Computed values

Compound  Space group  Method  Result
ZrHf$_{2}$Cu$_{6}$As$_{6}$  P-31m  PET-MAD-S 1.6 (machine-learned potential)  cell volume V (15 atoms) 253.9 Å³
CrVO4-type VPO4  Cmcm  r²SCAN+U  conventional cell volume (24 atoms) 258.2 Å³
AlBeAcO$_{4}$  I-4  r2SCAN  unit cell volume 187.9 Å³; number of formula units Z 2
MgMn3Se4  P-4m2  LDA  conventional cell volume (Z = 1) 186.6 Å³; volume per atom 23.33 Å³